DFT results

| formula | symmetry | system | theory | enthalpy of dissolution per solute atom at saturation [eV] | volume change [Å³ per solute atom] |
|---|---|---|---|---|---|
| hexagonal Cr2GaC | #194 | dilute O_{C} | r2SCAN | 1.61 | 0.9 |